First-principles data

At the r2SCAN level, rutile GeO₂ in P4₂/mnm shows a Frohlich mass (hole) of 1.4 m_e and a Frohlich mass (electron) of 0.27 m_e.

At the r2SCAN level, delafossite CuInO₂ in R3̄m shows a Frohlich mass (hole) of 4.1 m_e and a Frohlich mass (electron) of 0.50 m_e.

According to r2SCAN, half-Heusler TiCoSb in F-43m has a Frohlich mass (hole) of 1.3 m_e and a Frohlich mass (electron) of 2.0 m_e.

At the r2SCAN level, BeCdSn2P4 in I-4 shows a Frohlich mass (hole) of 0.36 m_e and a Frohlich mass (electron) of 0.27 m_e.

At the r2SCAN level, MgZn2Te3 in Cc shows a Frohlich mass (hole) of 0.58 m_e and a Frohlich mass (electron) of 0.15 m_e.

At the r2SCAN level, 2H-MoSe₂ shows a Frohlich mass (hole) of 0.93 m_e and a Frohlich mass (electron) of 0.60 m_e.

According to r2SCAN, MgCdSi₂As₄ in I4̄ has a Frohlich mass (hole) of 0.32 m_e and a Frohlich mass (electron) of 0.24 m_e.